Computed values

crystal  space group  case  functional  DC dielectric constant specified in the AMSET settings  effective polar-mode energy E_po [meV]
AgCd3LuSe5  P3m1  temperature: 300, bands: hse06, carriers: electrons, doping: 19  phonons at Γ and the response to a field (r²SCAN+rVV10)  11.9  22